r2SCAN with HSE06 band edges predicts that a Sn self-interstitial in cubic barium stannate (Pm3̄m) (remark: further charges may be stable) has an E_CBM - E(1+/0) of 0.01 eV. r2SCAN with HSE06 band edges predicts that C substituting for N in antiperovskite Ca₃BiN has an E_CBM - E(1+/0) of 1.03 eV, an E(0/1−) - E_VBM of 0.56 eV and an E_CBM - E(0/1−) of 0.49 eV. r2SCAN with HSE06 band edges predicts that Cl substituting for O in ordered Mg₀.₅Zn₀.₅O (R3̄m) has an E_CBM - E(1+/0) of 0.02 eV. r2SCAN with HSE06 band edges gives Al substituting for Zn in Zn₃Se₂S (Cc) (on the 4a site, fractional coordinates 0.0, 0.24, 0.51) an E_CBM - E(1+/0) of 0.03 eV.